Simulation summary

crystal	symmetry	functional	result
Hg4S2SeTe	P3m1	Stillinger-Weber (force field)	unit-cell volume (16 atoms) 443.7 Å³
KZnAs	P-6m2	MACE-MPA-0 (machine-learned potential)	unit-cell volume (3 atoms) 84.08 Å³; volume per atom 28.03 Å³
Mg2SeTe	R-3m	WC	unit-cell volume (hexagonal axes) 281.9 Å³; number of atoms in the cell 12
Cu2V7S12	P-1	r2SCAN meta-GGA	unit-cell volume 347.8 Å³; number of formula units Z 1
LiH2Cl	Amm2	r²SCAN+rVV10	unit-cell volume (Z = 2) 134.5 Å³
Ba2AuN	R-3m	r2SCAN meta-GGA	unit-cell volume (hexagonal axes) 338.4 Å³; number of atoms in the cell 12; volume per atom 28.20 Å³
Bi4O7	P-1	MACE-MPA-0 (machine-learned potential)	unit-cell volume (Z = 2) 354.0 Å³
TlCa2Nb3O10	P21/c	r2SCAN meta-GGA	unit-cell volume (32 atoms) 443.5 Å³; volume per atom 13.86 Å³
Pb3Cd4Te5F4	P-4m2	r²SCAN+rVV10	unit-cell volume 430.7 Å³; number of formula units Z 1
Mo2CoNi	I4/mmm	DFT (PBEsol)	unit-cell volume (8 atoms) 101.0 Å³; volume per atom 12.63 Å³
Pb3As4	P-43m	rev-vdW-DF2	unit-cell volume (Z = 1) 215.2 Å³
Hg3BeSe4	I-42m	r2SCAN meta-GGA	unit-cell volume 412.0 Å³; number of formula units Z 2; volume per atom 25.75 Å³